Calculated properties

Task: estimate the MACE-MPA-0 (machine-learned potential) result for InGaS2 (space group P21/m) (+0.8% biaxial strain in the (010) plane).
Answer: wavenumber of the lowest-lying optical phonon at the Brillouin zone centre (negative if imaginary) 27.64 1/cm